Calculated properties

## Zn₂Sn₂As₃P(100) surface (space group C2), half a plane of As termination above ZnSn, from the bulk band edges
HSE06 results
surface ionization potential: 5.27 eV

## Na₃ScBr₆ (space group P3̄1c)
HSE06 results
enthalpy of formation: -1.81 eV/atom

## UP₂S₇ (space group Fddd)
r2SCAN+rVV10 shifted to the HSE06 gap results
zero-frequency electronic refractive index: 2.22
optical dielectric constant: 4.95
589 nm refractive index: 2.33
Δn (long-wavelength limit): 0.105
birefringence at 589 nm: 0.106
threshold energy for direct absorption of 1 per micrometer: 2.55 eV

## NaBaHgBi (space group F4̄3m), +1.5% biaxial (111) strain at constant perpendicular cell length
MS2 results
remark: doubtful
harmonic average of the effective mass of holes over crystal directions: 0.202 m_0

## Nd₃Sb₅O₁₂ (space group I4̄3m)
r2SCAN results
energy separation ΔE to the next valence band: 0.00 eV

## Mn₃Co₅RuBi₃ (space group Imm2)
PBEsol results
enthalpy of formation: 0.28 eV/atom

## Be(0001) on top of KBr(001)
r2SCAN+rVV10 with HSE06 band edges results
barrier height ΦBn: 3.90 eV

## Cr₄AlN₃ (space group P6₃/mmc), lattice fixed to that of Ti₄AlN₃
HSE06 results
magnetic moment: 1.50 μB per atom

## Ga2AlN3 (space group Cmc21)
r2SCAN+rVV10 results
enthalpy of formation: -1.03 eV/atom

## SrNpN3 (space group C2/m)
r2SCAN results
electric field gradient Vzz at Sr: -2.53 ×10²¹ V/m²
EFG asymmetry parameter η at the Sr site: 0.39
absolute value of eQV_zz/h at the strontium nucleus: 18.7 MHz
highest Sr NQR frequency: 3.07 MHz

## BaMgZnGa₂(100) surface (space group I4̄m2), 4.5 Å thick film
r2SCAN results
surface energy γ: 0.75 J m-2

## BiRhS₂ (space group P3m1)
r2SCAN+rVV10 results
CIELAB lightness L*: 75
a*: 1
CIE b*: 1
C*: 1

## YGeO₃ (space group P2₁/c)
r2SCAN results
volume per atom: 15.7 Å³ per atom

## cobalt dioxide (space group C2/m)
r2SCAN+U results
computed min. direct gap: 1.19 eV

## RbScSSe (space group R3m), lattice fixed to that of KScSSe
SevenNet-l3i5 (machine-learned potential) results
elastic modulus C44: 35.59 GPa
Poisson's ratio (Voigt–Reuss–Hill average): 0.286
vL (polycrystal): 4.861 km s⁻¹
transverse sound velocity vt of the polycrystalline aggregate: 2.661 km s⁻¹
θD^el: 303.3 K

## Mg₂Pd₈Bi (space group C2/m)
r2SCAN results
⟨ε2^inter⟩ (800–2500 nm): 45